- K₂CrHf₂Se₆ [C2/m, no. 12]: r2SCAN+rVV10 quadrupole coupling size (Cr) 25.4 MHz, highest NQR line (Cr) 12.9 MHz, field gradient Vzz (Hf) -5.97 ×10²¹ V/m², field gradient's asymmetry (Hf) 0.45, quadrupole coupling size (Hf) 486 MHz, highest NQR line (Hf) 102 MHz
- CuSe₄S₂Br₂ [P1̄, no. 2]: r2SCAN+rVV10 quadrupole coupling size (S) 45.8 MHz, highest NQR line (S) 23.5 MHz, field gradient Vzz (Br) 25.3 ×10²¹ V/m², field gradient's asymmetry (Br) 0.11, quadrupole coupling size (Br) 189 MHz, highest NQR line (Br) 94.6 MHz
- BaCa₂(AsO₄)₂ [R3̄, no. 148]: r2SCAN meta-GGA quadrupole coupling size (Ca) 0.450 MHz, highest NQR line (Ca) 0.096 MHz, field gradient Vzz (As) -2.97 ×10²¹ V/m², field gradient's asymmetry (As) 0.00, quadrupole coupling size (As) 22.3 MHz, highest NQR line (As) 11.2 MHz
- LaMgIr2Ge2 [P-3m1]: r2SCAN meta-GGA quadrupole coupling size (Mg) 3.44 MHz, highest NQR line (Mg) 1.03 MHz, field gradient Vzz (Ge) 10.6 ×10²¹ V/m², field gradient's asymmetry (Ge) 0.00, quadrupole coupling size (Ge) 50.0 MHz, highest NQR line (Ge) 8.34 MHz
- NaInSi₂O₆ pyroxene: r2SCAN meta-GGA quadrupole coupling size (In) 39.1 MHz, highest NQR line (In) 6.46 MHz, field gradient Vzz (Si) -3.28 ×10²¹ V/m², field gradient's asymmetry (Si) 0.09
- Ti4In5Al [P4/m]: r2SCAN meta-GGA quadrupole coupling size (Al) 8.63 MHz, highest NQR line (Al) 2.59 MHz
- TiNbIn₂ [P4/mmm, no. 123]: r2SCAN meta-GGA quadrupole coupling size (Nb) 39.7 MHz, highest NQR line (Nb) 6.62 MHz, field gradient Vzz (In) -13.5 ×10²¹ V/m², field gradient's asymmetry (In) 0.20, quadrupole coupling size (In) 251 MHz, highest NQR line (In) 41.7 MHz
- K₂MgHF₃ [Immm, no. 71]: r2SCAN meta-GGA quadrupole coupling size (Mg) 1.67 MHz, highest NQR line (Mg) 0.478 MHz, field gradient Vzz (H) 0.62 ×10²¹ V/m², field gradient's asymmetry (H) 0.02, quadrupole coupling size (H) 0.043 MHz, highest NQR line (H) 0.032 MHz
- MnGeOSe [P4/nmm, no. 129]: r2SCAN+rVV10 quadrupole coupling size (Ge) 158 MHz, highest NQR line (Ge) 26.3 MHz, field gradient Vzz (O) 3.55 ×10²¹ V/m², field gradient's asymmetry (O) 0.00, quadrupole coupling size (O) 2.19 MHz, highest NQR line (O) 0.658 MHz
- La₂MnPd₃Ge₄ [P4̄m2, no. 115]: r2SCAN meta-GGA quadrupole coupling size (Mn) 1.76 MHz, highest NQR line (Mn) 0.527 MHz
- Hf₂TiB₂ [Immm, no. 71]: r2SCAN meta-GGA quadrupole coupling size (Ti) 39.6 MHz, highest NQR line (Ti) 8.11 MHz, field gradient Vzz (B) -0.48 ×10²¹ V/m², field gradient's asymmetry (B) 0.93, quadrupole coupling size (B) 0.472 MHz, highest NQR line (B) 0.267 MHz
- C₂₂H₁₈Cl₂N₂Pd [P1̄, no. 2]: r2SCAN+rVV10 quadrupole coupling size (Cl) 37.2 MHz, highest NQR line (Cl) 18.7 MHz
- Pd₇BiSb₂ [I4/mmm, no. 139]: r2SCAN meta-GGA quadrupole coupling size (Sb) 67.8 MHz, highest NQR line (Sb) 20.3 MHz
- MgTi₂FeIr₂Ga₂ [P4̄m2, no. 115]: r2SCAN meta-GGA quadrupole coupling size (Ga) 2.12 MHz, highest NQR line (Ga) 1.07 MHz
- Li₂MnBr₆ [P3̄1m, no. 162]: r2SCAN+U+rVV10 quadrupole coupling size (Mn) 0.468 MHz, highest NQR line (Mn) 0.140 MHz, field gradient Vzz (Br) 40.5 ×10²¹ V/m², field gradient's asymmetry (Br) 0.09, quadrupole coupling size (Br) 302 MHz, highest NQR line (Br) 151 MHz
- Zr5Zn2Bi [I4/mcm]: r2SCAN meta-GGA quadrupole coupling size (Bi) 121 MHz, highest NQR line (Bi) 20.2 MHz